Calculated properties

Formula  Space group  Case  Theory  Result
PbGaF5  C2/c  -  DFT-PBEsol  mean distance from Pb to its 7 nearest neighbours 2.490 Å
Mg2LiAlTe4  I-42m  -  DFT-r2SCAN  volume 32 Å³/atom
Zr2ZnGe  P2_1/m  -  DFT-r2SCAN  interband ε2 (0.5 eV) 32; interband ε2 (0.75 eV) 24; interband ε2 (1 eV) 20; interband ε2 (1.25 eV) 18; interband ε2 (1.5 eV) 14; interband ε2 (2 eV) 14
Sr2MgAu  R3m  -  DFT-r2SCAN  field gradient Vzz (Mg) 2.07 ×10²¹ V/m²; field gradient's asymmetry (Mg) 0.00; quadrupole coupling size (Mg) 9.97 MHz; highest NQR line (Mg) 2.99 MHz
RbHgV2Br8  C2/m  -  r²SCAN+U+rVV10  formation energy -1.0 eV/atom
Pd5Ag4  I4/mmm  -  DFT-r2SCAN  nearest neighbours (Pd–Ag) 2.80 Å; nearest neighbours (Pd–Pd) 2.81 Å
RbNaZnBr4  P2_1/m  -  r²SCAN+rVV10  mean electron effective mass 0.37 m_e
K2NaIrF6  Fm-3m  -  DFT-r2SCAN  energy above hull 0.0 meV/atom; cohesive energy 4.05 eV/atom; density 4.60 g/cm³; formation energy with spin-orbit coupling -2.545 eV/atom
Ca2PdH4  Pnma  -  HSEsol  net magnetic moment 0.0 μB/atom
vanadium(III) phosphate  Pnma  -  r²SCAN+U  bulk modulus 66 GPa
BiCo2BP2O10  P2_1/m  (100) face, terminated by B (out of BO2) over 2 O, 2 O (out of BO2) and O  r²SCAN+U  moment within spheres of topmost atoms (Co) 2.61 μB
AgTlTe  Pnma  +1.6% biaxial strain in the (001) plane  DFT-PBEsol  energy relative to the unstrained cell 1.125 meV/atom; mean in-plane stress, positive in tension 0.415 GPa
Sr2MnBr6  P2_1/c  -  r²SCAN+U+rVV10  electron mass (along b) 2.8 m_e; electron mass (along a) 3.8 m_e; electron mass (normal to the ab plane) 26 m_e
PtSi2  Pnnm  -  DFT-r2SCAN  electron phonon coupling lambda 0.42; three lowest branches share of lambda 38 %; superconducting temperature 0.41 K; superconducting temperature anisotropic 0.59 K; superconducting temperature by McMillan's formula 0.51 K; superconducting temperature by Allen and Dynes formula 0.52 K
Mn(CO3)2  P21/c  -  r²SCAN+U  mean spins with what they induce (Mn) 3 μB
LiInSeS  I2_12_12_1  -  r²SCAN shifted to the HSE06 gap  onset of direct absorption at 1 per μm 2.94 eV; calculated onset above band gap 0.03 eV; onset of direct absorption at 10 per μm 3.62 eV; direct absorption at 589 nm 0.00 per μm; efficiency of an ideal solar cell 0.5 μm thick by direct absorption 5.3 %